Simulation summary

crystal  space group  functional  hole mass (at 8° from a) [m_e]
BeF₅NaSr  No. 15  DFT (r2SCAN)  25